First-principles data

crystal; symmetry; system; theory; result
CeYb3S6; P2_1/m, no. 11; (10-3) facet, S termination above 2 S; r2SCAN+rVV10; displacement of surface sulfur atoms away from the middle of the slab -0.08 Å
Cs2CoRhS4; Fddd, no. 70; -; r2SCAN+rVV10 shifted to the HSE06 gap; "calculated E_onset − Eg 0.27 eV; threshold energy for direct absorption of 10 per micrometer 1.28 eV; direct absorption coefficient at 589 nm 36 per μm; ideal solar cell efficiency η (thickness L = 0.5 μm, direct absorption) 23.5 %"
Sr3V5O12; Ia-3d, no. 230; -; r2SCAN+U; "maximum local moment m_max 1.62 μ_B; saturation magnetic polarisation Js 0.32 T; min(E_non-FM) − EFM 19 meV per magnetic atom"
ZnSn3O4; Pmm2, no. 25; -; r²SCAN; directional harmonic mean hole mass ⟨1/mh*⟩⁻¹ 0.531 m0
Mg3Rh3Zn2B; P-62m, no. 189; -; r²SCAN; "shear modulus G 67.1 GPa; modulus of elasticity 172 GPa; Poisson's ratio ν 0.28; crystal density 7.06 g/cc; hydrostatic bulk modulus 132 GPa; universal anisotropic index 0.18"
K2NaCu2Cl6; C2/m, no. 12; -; r2SCAN+U+rVV10; formation energy per atom -1.47 eV per atom
Na2Sb5O3(SCN)2F9; P-1, no. 2; -; HSE; calculated VBM–CBM gap 4.06 eV
BaNiSn2; Cmmm; -; r²SCAN; Fermi-level density of states 0.58 per eV per atom
MnFe4Ru; F-43m; -; r2SCAN + spin-orbit coupling; "m_orb(Mn) for M ∥ a 0.011 μ_B; m_orb(Fe) for M ∥ a 0.042 μ_B; m_orb(Ru) for M ∥ a 0.013 μ_B"
Ca6AgGa2; P42/mnm; -; r²SCAN; formation energy per atom -0.31 eV per atom
Sr2PdAuN; P4/mmm, no. 123; -; r²SCAN; "closest Pd–N contact distance 1.98 Å; closest Sr–N contact distance 2.64 Å; closest Sr–Au contact distance 3.30 Å"
Ba3Hf2Se7; I4/mmm, no. 139; -; r2SCAN+rVV10; "Δa/a (%) per 1% ΔV/V 0.32; % change in c per 1% change in cell volume 0.36"